Mg3RhAg2 (space group P4/mmm); PET-OMAD-S (machine-learned potential); wavenumber of the lowest-lying optical phonon at the Brillouin zone centre (negative if imaginary): 80.16 1/cm; average linear thermal expansion coefficient at 300 K: 18.92 ppm/°C; average Grüneisen parameter at 300 K: 1.904; Cp at 300 K: 144.42 J/(mol K); S at 298.15 K: 206.64 J/(mol K)
Ta3Ga2 (space group P4/mbm); PET-OMAD-S (machine-learned potential); wavenumber of the lowest-lying optical phonon at the Brillouin zone centre (negative if imaginary): 77.15 1/cm; average linear thermal expansion coefficient at 300 K: 7.186 ppm/°C; average Grüneisen parameter at 300 K: 1.648; Cp at 300 K: 118.65 J/(mol K); S at 298.15 K: 168.15 J/(mol K)